Simulation summary

We ran r²SCAN on hexagonal Y-Ir-Ga compound Y2Ir6Ga9 [P6/mmm] and found that its density is 10.69 g/cc, its energy relative to competing phases is 186 meV/atom, its cohesive energy of the solid is 5.01 eV per atom and its electronic DOS g(EF) is 0.62 per eV per atom.
When rock-salt tin arsenide (external pressure of 2 GPa) is calculated with LDA, the V/N is 22 Å³/atom.
We ran r2SCAN with HSE06 band edges on the Ca_Al defect in orthorhombic Ca2Al2O5 (dicalcium aluminate) [Fmmm] (8g (0.32, 0, 0)) (remark: further charges may be stable) and found that its (0/−1) defect level above the top of the valence band is 1.31 eV and its (0/−1) defect level below the bottom of the conduction band is 3.85 eV.
We ran r2SCAN + spin-orbit coupling on monoclinic Zn3(AsO4)2 (zinc arsenate) [P2_1/c] and found that its r²SCAN bandgap including SOC is 3.04 eV.